First-principles data

formula	space group	case	functional	result
tantalum oxytribromide	C2/m	calculated at 600 K	r²SCAN+rVV10	lattice contribution to the thermal conductivity 1.6 W m⁻¹ K⁻¹; isotopically pure lattice thermal conductivity 1.6 W m⁻¹ K⁻¹; lattice thermal conductivity at a grain size of 100 nm 1.5 W m⁻¹ K⁻¹; phonon thermal diffusivity 1.0 mm²/s; CV/V 1.56 MJ/(m³ K); heat-capacity-weighted anharmonic linewidth-to-frequency ratio in percent 6.3
suolunite (Ca2Si2O5(OH)2·H2O)	Fdd2	calculated at 300 K	DFT (r2SCAN)	lattice contribution to the thermal conductivity 1.6 W m⁻¹ K⁻¹; isotopically pure lattice thermal conductivity 1.6 W m⁻¹ K⁻¹; lattice thermal conductivity at a grain size of 100 nm 1.5 W m⁻¹ K⁻¹; phonon thermal diffusivity 0.70 mm²/s; CV/V 2.31 MJ/(m³ K)
V2Si2O7	P-1	at 300 K	r²SCAN+U	lattice contribution to the thermal conductivity 7.4 W m⁻¹ K⁻¹; isotopically pure lattice thermal conductivity 7.4 W m⁻¹ K⁻¹; lattice thermal conductivity at a grain size of 100 nm 5.1 W m⁻¹ K⁻¹; phonon thermal diffusivity 2.9 mm²/s; CV/V 2.52 MJ/(m³ K); heat-capacity-weighted anharmonic linewidth-to-frequency ratio in percent 2.2
MnNd4OSe6	P63mc	calculated at 300 K	DFT (r2SCAN)	lattice contribution to the thermal conductivity 0.53 W m⁻¹ K⁻¹; isotopically pure lattice thermal conductivity 0.54 W m⁻¹ K⁻¹; lattice thermal conductivity at a grain size of 100 nm 0.50 W m⁻¹ K⁻¹; phonon thermal diffusivity 0.32 mm²/s; CV/V 1.66 MJ/(m³ K); heat-capacity-weighted anharmonic linewidth-to-frequency ratio in percent 5.5
strontium titanium iridium oxide (SrTiIrO6)	P312	calculated at 300 K	DFT (r2SCAN)	lattice contribution to the thermal conductivity 3.7 W m⁻¹ K⁻¹; isotopically pure lattice thermal conductivity 3.7 W m⁻¹ K⁻¹; lattice thermal conductivity at a grain size of 100 nm 2.8 W m⁻¹ K⁻¹; phonon thermal diffusivity 1.6 mm²/s; CV/V 2.31 MJ/(m³ K); heat-capacity-weighted anharmonic linewidth-to-frequency ratio in percent 3.2
Ba2GeSe4	P21/m	calculated at 300 K	r²SCAN+rVV10	lattice contribution to the thermal conductivity 0.67 W m⁻¹ K⁻¹; isotopically pure lattice thermal conductivity 0.68 W m⁻¹ K⁻¹; lattice thermal conductivity at a grain size of 100 nm 0.56 W m⁻¹ K⁻¹; phonon thermal diffusivity 0.52 mm²/s; CV/V 1.30 MJ/(m³ K); heat-capacity-weighted anharmonic linewidth-to-frequency ratio in percent 4.0
calcium zinc oxide (CaZn7O8)	P3m1	calculated at 300 K	DFT (r2SCAN)	lattice contribution to the thermal conductivity 13 W m⁻¹ K⁻¹; isotopically pure lattice thermal conductivity 13 W m⁻¹ K⁻¹; lattice thermal conductivity at a grain size of 100 nm 7.9 W m⁻¹ K⁻¹; phonon thermal diffusivity 4.7 mm²/s; CV/V 2.70 MJ/(m³ K); heat-capacity-weighted anharmonic linewidth-to-frequency ratio in percent 1.6
NbOI3	C2	at 300 K	r²SCAN+rVV10	lattice contribution to the thermal conductivity 2.8 W m⁻¹ K⁻¹; isotopically pure lattice thermal conductivity 2.8 W m⁻¹ K⁻¹; lattice thermal conductivity at a grain size of 100 nm 2.4 W m⁻¹ K⁻¹; phonon thermal diffusivity 2.3 mm²/s; CV/V 1.21 MJ/(m³ K); heat-capacity-weighted anharmonic linewidth-to-frequency ratio in percent 1.7
cesium erbium sulfide (CsErS2)	R-3m	calculated at 300 K	r²SCAN+rVV10	κL,a 4.7 W m⁻¹ K⁻¹; phonon thermal conductivity along b 4.7 W m⁻¹ K⁻¹; phonon thermal conductivity parallel to c 3.1 W m⁻¹ K⁻¹
strontium niobium fluoride (SrNbF7)	P21/m	calculated at 300 K	DFT (r2SCAN)	κL,a 1.2 W m⁻¹ K⁻¹; phonon thermal conductivity along b 1.2 W m⁻¹ K⁻¹; phonon thermal conductivity parallel to c 1.2 W m⁻¹ K⁻¹
niobium oxide diiodide	C2	calculated at 600 K	r²SCAN+rVV10	κL,a 0.82 W m⁻¹ K⁻¹; phonon thermal conductivity along b 8.9 W m⁻¹ K⁻¹; phonon thermal conductivity parallel to c 5.1 W m⁻¹ K⁻¹
Ni2CoTeO6	R3	at 300 K	r²SCAN+U	κL,a 11 W m⁻¹ K⁻¹; phonon thermal conductivity along b 11 W m⁻¹ K⁻¹; phonon thermal conductivity parallel to c 11 W m⁻¹ K⁻¹
orthorhombic antiperovskite Sr3SiO	-	calculated at 300 K	r²SCAN+rVV10	κL,a 2.8 W m⁻¹ K⁻¹; phonon thermal conductivity along b 2.7 W m⁻¹ K⁻¹; phonon thermal conductivity parallel to c 2.9 W m⁻¹ K⁻¹
marcasite-type ruthenium ditelluride	Pnnm	calculated at 600 K	DFT (r2SCAN)	lattice contribution to the thermal conductivity 12 W m⁻¹ K⁻¹; isotopically pure lattice thermal conductivity 12 W m⁻¹ K⁻¹; lattice thermal conductivity at a grain size of 100 nm 7.8 W m⁻¹ K⁻¹; phonon thermal diffusivity 6.5 mm²/s; CV/V 1.77 MJ/(m³ K); heat-capacity-weighted anharmonic linewidth-to-frequency ratio in percent 0.52
V2SiO4	Fd-3m	calculated at 600 K	r²SCAN+U	lattice contribution to the thermal conductivity 17 W m⁻¹ K⁻¹; isotopically pure lattice thermal conductivity 17 W m⁻¹ K⁻¹; lattice thermal conductivity at a grain size of 100 nm 11 W m⁻¹ K⁻¹; phonon thermal diffusivity 4.7 mm²/s; CV/V 3.70 MJ/(m³ K); heat-capacity-weighted anharmonic linewidth-to-frequency ratio in percent 1.7
RbMnAs	P4/nmm	at 300 K	r²SCAN+rVV10	κL,a 5.6 W m⁻¹ K⁻¹; phonon thermal conductivity along b 5.6 W m⁻¹ K⁻¹; phonon thermal conductivity parallel to c 1.6 W m⁻¹ K⁻¹
strontium copper iridium oxide (Sr3CuIrO6)	C2/c	calculated at 600 K	DFT (r2SCAN)	lattice contribution to the thermal conductivity 2.5 W m⁻¹ K⁻¹; isotopically pure lattice thermal conductivity 2.5 W m⁻¹ K⁻¹; lattice thermal conductivity at a grain size of 100 nm 2.1 W m⁻¹ K⁻¹; phonon thermal diffusivity 0.88 mm²/s; CV/V 2.85 MJ/(m³ K); heat-capacity-weighted anharmonic linewidth-to-frequency ratio in percent 4.2
Cs2LiLa(BO3)2	Pbcm	at 300 K	DFT (r2SCAN)	κL,a 0.71 W m⁻¹ K⁻¹; phonon thermal conductivity along b 0.90 W m⁻¹ K⁻¹; phonon thermal conductivity parallel to c 1.2 W m⁻¹ K⁻¹
gallium zirconium molybdenum oxide (GaZrMoO6)	P42nm	calculated at 300 K	r²SCAN+U	lattice contribution to the thermal conductivity 4.9 W m⁻¹ K⁻¹; isotopically pure lattice thermal conductivity 4.9 W m⁻¹ K⁻¹; lattice thermal conductivity at a grain size of 100 nm 4.0 W m⁻¹ K⁻¹; phonon thermal diffusivity 1.8 mm²/s; CV/V 2.77 MJ/(m³ K); heat-capacity-weighted anharmonic linewidth-to-frequency ratio in percent 3.8
orthorhombic AlFeO3	-	calculated at 600 K	r²SCAN+U	lattice contribution to the thermal conductivity 3.7 W m⁻¹ K⁻¹; isotopically pure lattice thermal conductivity 3.7 W m⁻¹ K⁻¹; lattice thermal conductivity at a grain size of 100 nm 3.2 W m⁻¹ K⁻¹; phonon thermal diffusivity 0.98 mm²/s; CV/V 3.78 MJ/(m³ K); heat-capacity-weighted anharmonic linewidth-to-frequency ratio in percent 2.9
manganese aluminum fluoride (MnAlF5)	C2/c	calculated at 300 K	r²SCAN+U	κL,a 3.2 W m⁻¹ K⁻¹; phonon thermal conductivity along b 1.6 W m⁻¹ K⁻¹; phonon thermal conductivity parallel to c 3.6 W m⁻¹ K⁻¹
barium magnesium bismuth antimonide (BaMg2BiSb)	P3m1	calculated at 300 K	r²SCAN+rVV10	κL,a 5.6 W m⁻¹ K⁻¹; phonon thermal conductivity along b 5.6 W m⁻¹ K⁻¹; phonon thermal conductivity parallel to c 4.4 W m⁻¹ K⁻¹
BeAl2S4	I-42m	at 300 K	DFT (r2SCAN)	lattice contribution to the thermal conductivity 27 W m⁻¹ K⁻¹; isotopically pure lattice thermal conductivity 28 W m⁻¹ K⁻¹; lattice thermal conductivity at a grain size of 100 nm 12 W m⁻¹ K⁻¹; phonon thermal diffusivity 16 mm²/s; CV/V 1.74 MJ/(m³ K); heat-capacity-weighted anharmonic linewidth-to-frequency ratio in percent 0.51
cesium tetrachloropalladate(II)	P4/mmm	calculated at 300 K	r²SCAN+rVV10	lattice contribution to the thermal conductivity 0.78 W m⁻¹ K⁻¹; isotopically pure lattice thermal conductivity 0.78 W m⁻¹ K⁻¹; lattice thermal conductivity at a grain size of 100 nm 0.61 W m⁻¹ K⁻¹; phonon thermal diffusivity 0.71 mm²/s; CV/V 1.10 MJ/(m³ K); heat-capacity-weighted anharmonic linewidth-to-frequency ratio in percent 6.2
Y3O3Se	R-3	at 600 K	DFT (r2SCAN)	lattice contribution to the thermal conductivity 4.8 W m⁻¹ K⁻¹; isotopically pure lattice thermal conductivity 4.8 W m⁻¹ K⁻¹; lattice thermal conductivity at a grain size of 100 nm 3.4 W m⁻¹ K⁻¹; phonon thermal diffusivity 2.2 mm²/s; CV/V 2.19 MJ/(m³ K); heat-capacity-weighted anharmonic linewidth-to-frequency ratio in percent 2.8
EuBi2O4Cl	P4/mmm	at 600 K	DFT (r2SCAN)	lattice contribution to the thermal conductivity 3.4 W m⁻¹ K⁻¹; isotopically pure lattice thermal conductivity 3.4 W m⁻¹ K⁻¹; lattice thermal conductivity at a grain size of 100 nm 3.0 W m⁻¹ K⁻¹; phonon thermal diffusivity 1.5 mm²/s; CV/V 2.33 MJ/(m³ K); heat-capacity-weighted anharmonic linewidth-to-frequency ratio in percent 6.1
Bi2WO10Te2	C2/c	calculated at 300 K	r²SCAN+rVV10	κL,a 1.8 W m⁻¹ K⁻¹; phonon thermal conductivity along b 2.1 W m⁻¹ K⁻¹; phonon thermal conductivity parallel to c 2.1 W m⁻¹ K⁻¹
LiBiPd2O4	P4/nmm	at 300 K	DFT (r2SCAN)	κL,a 16 W m⁻¹ K⁻¹; phonon thermal conductivity along b 16 W m⁻¹ K⁻¹; phonon thermal conductivity parallel to c 7.2 W m⁻¹ K⁻¹
V3O2F5	Immm	calculated at 600 K	r²SCAN+U	κL,a 6.0 W m⁻¹ K⁻¹; phonon thermal conductivity along b 4.9 W m⁻¹ K⁻¹; phonon thermal conductivity parallel to c 2.2 W m⁻¹ K⁻¹
perovskite neodymium scandate	-	calculated at 600 K	DFT (r2SCAN)	lattice contribution to the thermal conductivity 2.7 W m⁻¹ K⁻¹; isotopically pure lattice thermal conductivity 2.7 W m⁻¹ K⁻¹; lattice thermal conductivity at a grain size of 100 nm 2.1 W m⁻¹ K⁻¹; phonon thermal diffusivity 0.89 mm²/s; CV/V 3.01 MJ/(m³ K); heat-capacity-weighted anharmonic linewidth-to-frequency ratio in percent 5.5
CaCN2	R-3m	at 600 K	DFT (r2SCAN)	lattice contribution to the thermal conductivity 5.6 W m⁻¹ K⁻¹; isotopically pure lattice thermal conductivity 5.6 W m⁻¹ K⁻¹; lattice thermal conductivity at a grain size of 100 nm 4.9 W m⁻¹ K⁻¹; phonon thermal diffusivity 2.3 mm²/s; CV/V 2.39 MJ/(m³ K); heat-capacity-weighted anharmonic linewidth-to-frequency ratio in percent 4.6
NaHgPO4	Cmcm	at 300 K	DFT (r2SCAN)	phonon thermal conductivity along b 1.2 W m⁻¹ K⁻¹